According to r²SCAN, strontium manganese germanide (SrMn3Ge2) (space group P6_3/mmc) has a formation energy of -0.38 eV atom⁻¹.